* tetragonal intermetallic PdAg4Au4 (I4/mmm): r2SCAN principal EFG component Vzz at the Pd site 1.63 ×10²¹ V/m², EFG asymmetry (Pd) 0.00, unsigned quadrupole coupling constant (QCC) of Pd 26.1 MHz, highest Pd NQR frequency 7.82 MHz, principal EFG component Vzz at the Ag site -1.28 ×10²¹ V/m², EFG asymmetry (Ag) 0.38
* orthorhombic francium copper zirconium selenide FrCuZrSe3 (Cmcm): r²SCAN+rVV10 principal EFG component Vzz at the Fr site 19.2 ×10²¹ V/m², EFG asymmetry (Fr) 0.85, principal EFG component Vzz at the Cu site 1.14 ×10²¹ V/m², EFG asymmetry (Cu) 0.32, unsigned quadrupole coupling constant (QCC) of Cu 6.06 MHz, highest Cu NQR frequency 3.08 MHz
* La2RuPd (Amm2): r2SCAN principal EFG component Vzz at the Ru site 6.33 ×10²¹ V/m², EFG asymmetry (Ru) 0.87, unsigned quadrupole coupling constant (QCC) of Ru 70.4 MHz, highest Ru NQR frequency 19.0 MHz, principal EFG component Vzz at the Pd site -11.7 ×10²¹ V/m², EFG asymmetry (Pd) 0.38
* hexagonal chromium nitride CrN (P63/mmc): r2SCAN principal EFG component Vzz at the N site -0.33 ×10²¹ V/m², EFG asymmetry (N) 0.55, unsigned quadrupole coupling constant (QCC) of N 0.165 MHz, highest N NQR frequency 0.147 MHz
* Cs2PuO2F4 (C2/m): r²SCAN+U principal EFG component Vzz at the Cs site -3.04 ×10²¹ V/m², EFG asymmetry (Cs) 0.76, unsigned quadrupole coupling constant (QCC) of Cs 0.252 MHz, highest Cs NQR frequency 0.051 MHz, principal EFG component Vzz at the O site 4.09 ×10²¹ V/m², EFG asymmetry (O) 0.06
* tetragonal intermetallic La2AgZn7 (P-4m2): r2SCAN principal EFG component Vzz at the La site 6.61 ×10²¹ V/m², EFG asymmetry (La) 0.48, unsigned quadrupole coupling constant (QCC) of La 32.9 MHz, highest La NQR frequency 6.89 MHz, principal EFG component Vzz at the Ag site 5.21 ×10²¹ V/m², EFG asymmetry (Ag) 0.00
* SrCa4Mg2 (Cmmm): r2SCAN principal EFG component Vzz at the Sr site -1.44 ×10²¹ V/m², EFG asymmetry (Sr) 0.67, unsigned quadrupole coupling constant (QCC) of Sr 10.6 MHz, highest Sr NQR frequency 1.71 MHz, principal EFG component Vzz at the Mg site 1.16 ×10²¹ V/m², EFG asymmetry (Mg) 0.17
* CsFe2PdCl8 (C2/m): r²SCAN+U+rVV10 principal EFG component Vzz at the Cs site 5.98 ×10²¹ V/m², EFG asymmetry (Cs) 0.63, unsigned quadrupole coupling constant (QCC) of Cs 0.496 MHz, highest Cs NQR frequency 0.102 MHz, principal EFG component Vzz at the Fe site -4.00 ×10²¹ V/m², EFG asymmetry (Fe) 0.97
* La8CoAu2 (C2/m): r2SCAN principal EFG component Vzz at the Co site 0.66 ×10²¹ V/m², unsigned quadrupole coupling constant (QCC) of Co 6.71 MHz, highest Co NQR frequency 1.40 MHz
* monoclinic intermetallic Ba5SrAu5 (C2/m): r2SCAN principal EFG component Vzz at the Sr site -0.53 ×10²¹ V/m², EFG asymmetry (Sr) 0.73, unsigned quadrupole coupling constant (QCC) of Sr 3.91 MHz, highest Sr NQR frequency 0.622 MHz
* orthorhombic intermetallic Sc7Zr2 (Cmcm): r2SCAN principal EFG component Vzz at the Zr site 4.55 ×10²¹ V/m², EFG asymmetry (Zr) 0.13, unsigned quadrupole coupling constant (QCC) of Zr 19.4 MHz, highest Zr NQR frequency 5.79 MHz
* tetragonal Pb2Rb3Br2Cl5 (I4/mmm): r²SCAN+rVV10 principal EFG component Vzz at the Pb site -6.84 ×10²¹ V/m², EFG asymmetry (Pb) 0.00, principal EFG component Vzz at the Br site 9.65 ×10²¹ V/m², EFG asymmetry (Br) 0.00, unsigned quadrupole coupling constant (QCC) of Br 72.1 MHz, highest Br NQR frequency 36.0 MHz
* monoclinic barium silver gallium sulfide Ba4AgGaS6 (P21/c): r²SCAN+rVV10 principal EFG component Vzz at the Ag site -5.98 ×10²¹ V/m², EFG asymmetry (Ag) 0.46, principal EFG component Vzz at the Ga site -0.74 ×10²¹ V/m², EFG asymmetry (Ga) 0.77, unsigned quadrupole coupling constant (QCC) of Ga 3.06 MHz, highest Ga NQR frequency 1.68 MHz
* CaLaRh2 (P4/mmm): r2SCAN principal EFG component Vzz at the Ca site -2.77 ×10²¹ V/m², EFG asymmetry (Ca) 0.00, unsigned quadrupole coupling constant (QCC) of Ca 2.73 MHz, highest Ca NQR frequency 0.585 MHz, principal EFG component Vzz at the La site 0.98 ×10²¹ V/m², EFG asymmetry (La) 0.00
* MgNi2F6 (P-31m): r²SCAN+U principal EFG component Vzz at the Mg site 0.11 ×10²¹ V/m², EFG asymmetry (Mg) 0.00, unsigned quadrupole coupling constant (QCC) of Mg 0.527 MHz, highest Mg NQR frequency 0.158 MHz, principal EFG component Vzz at the Ni site 0.177 ×10²¹ V/m², EFG asymmetry (Ni) 0.00
* Sr2Rh3Bi4 (Fmmm): r²SCAN+rVV10 principal EFG component Vzz at the Sr site 6.14 ×10²¹ V/m², EFG asymmetry (Sr) 0.19, unsigned quadrupole coupling constant (QCC) of Sr 45.3 MHz, highest Sr NQR frequency 7.52 MHz, principal EFG component Vzz at the Bi site -44.7 ×10²¹ V/m², EFG asymmetry (Bi) 0.19
* Hf4C2BiTe (P-6m2): r2SCAN principal EFG component Vzz at the C site 0.11 ×10²¹ V/m², EFG asymmetry (C) 0.00, principal EFG component Vzz at the Bi site -40.7 ×10²¹ V/m², EFG asymmetry (Bi) 0.00, unsigned quadrupole coupling constant (QCC) of Bi 415 MHz, highest Bi NQR frequency 69.2 MHz
* orthorhombic intermetallic V2Mn (Cmcm): r2SCAN principal EFG component Vzz at the Mn site 1.20 ×10²¹ V/m², EFG asymmetry (Mn) 0.31, unsigned quadrupole coupling constant (QCC) of Mn 9.57 MHz, highest Mn NQR frequency 2.82 MHz
* CsGaBr4 (Pnma): r²SCAN+rVV10 principal EFG component Vzz at the Cs site -3.24 ×10²¹ V/m², EFG asymmetry (Cs) 0.32, unsigned quadrupole coupling constant (QCC) of Cs 0.269 MHz, highest Cs NQR frequency 0.057 MHz, principal EFG component Vzz at the Ga site -0.95 ×10²¹ V/m², EFG asymmetry (Ga) 0.72
* PbGa2Se2S2 (Cccm): r²SCAN+rVV10 principal EFG component Vzz at the Pb site -9.37 ×10²¹ V/m², EFG asymmetry (Pb) 0.52, principal EFG component Vzz at the Ga site -3.08 ×10²¹ V/m², EFG asymmetry (Ga) 0.06, unsigned quadrupole coupling constant (QCC) of Ga 12.7 MHz, highest Ga NQR frequency 6.37 MHz
* hexagonal barium chromium sulfide BaCrS3 (P63/mmc): r2SCAN principal EFG component Vzz at the Ba site 7.69 ×10²¹ V/m², EFG asymmetry (Ba) 0.28, unsigned quadrupole coupling constant (QCC) of Ba 43.9 MHz, highest Ba NQR frequency 22.2 MHz, principal EFG component Vzz at the Cr site 2.46 ×10²¹ V/m², EFG asymmetry (Cr) 0.75
* Ti3V2Ga3 (Immm): r2SCAN principal EFG component Vzz at the V site 2.26 ×10²¹ V/m², EFG asymmetry (V) 0.91, unsigned quadrupole coupling constant (QCC) of V 2.84 MHz, highest V NQR frequency 0.555 MHz
* triclinic C18H10Cl8CuF4N2S2 (P-1): r²SCAN+rVV10 principal EFG component Vzz at the N site -5.26 ×10²¹ V/m², EFG asymmetry (N) 0.17, unsigned quadrupole coupling constant (QCC) of N 2.60 MHz, highest N NQR frequency 2.06 MHz, principal EFG component Vzz at the Cu site -4.20 ×10²¹ V/m², EFG asymmetry (Cu) 0.23
* tetragonal calcium yttrium magnesium oxide Ca2YMgO (P4/mmm): r2SCAN principal EFG component Vzz at the Mg site 1.06 ×10²¹ V/m², EFG asymmetry (Mg) 0.00, unsigned quadrupole coupling constant (QCC) of Mg 5.12 MHz, highest Mg NQR frequency 1.53 MHz, principal EFG component Vzz at the O site -2.14 ×10²¹ V/m², EFG asymmetry (O) 0.00
* MgHf4Zn (P4/mmm): r2SCAN principal EFG component Vzz at the Mg site -0.84 ×10²¹ V/m², EFG asymmetry (Mg) 0.00, unsigned quadrupole coupling constant (QCC) of Mg 4.04 MHz, highest Mg NQR frequency 1.21 MHz, principal EFG component Vzz at the Zn site -0.92 ×10²¹ V/m², EFG asymmetry (Zn) 0.00
* tetragonal intermetallic PrCuGa3 (I4mm): r2SCAN principal EFG component Vzz at the Cu site -0.43 ×10²¹ V/m², EFG asymmetry (Cu) 0.00, unsigned quadrupole coupling constant (QCC) of Cu 2.31 MHz, highest Cu NQR frequency 1.16 MHz
* orthorhombic intermetallic RhIr5 (Cmmm): r2SCAN principal EFG component Vzz at the Rh site -0.03 ×10²¹ V/m²
* tetragonal intermetallic Zr4RhZn (I422): r2SCAN principal EFG component Vzz at the Zr site -6.96 ×10²¹ V/m², EFG asymmetry (Zr) 0.74, unsigned quadrupole coupling constant (QCC) of Zr 29.6 MHz, highest Zr NQR frequency 8.18 MHz, principal EFG component Vzz at the Rh site -3.24 ×10²¹ V/m², EFG asymmetry (Rh) 0.00
* triclinic K3TiO3NH2 (P-1): r2SCAN principal EFG component Vzz at the Ti site 2.90 ×10²¹ V/m², EFG asymmetry (Ti) 0.29, unsigned quadrupole coupling constant (QCC) of Ti 17.3 MHz, highest Ti NQR frequency 3.68 MHz, principal EFG component Vzz at the N site -5.96 ×10²¹ V/m², EFG asymmetry (N) 0.91
* tetragonal lithium iron plutonium oxide LiFePuO6 (P42nm): r²SCAN+U principal EFG component Vzz at the Li site -0.099 ×10²¹ V/m², EFG asymmetry (Li) 0.98, unsigned quadrupole coupling constant (QCC) of Li 0.096 MHz, highest Li NQR frequency 0.055 MHz, principal EFG component Vzz at the Fe site 4.64 ×10²¹ V/m², EFG asymmetry (Fe) 0.09
* rhombohedral copper rhodium sulfide CuRhS2 (R-3m): r2SCAN principal EFG component Vzz at the S site -0.092 ×10²¹ V/m², EFG asymmetry (S) 0.00, unsigned quadrupole coupling constant (QCC) of S 0.154 MHz, highest S NQR frequency 0.077 MHz
* HfAuZn (P-62m): r2SCAN principal EFG component Vzz at the Zn site 2.22 ×10²¹ V/m², EFG asymmetry (Zn) 0.95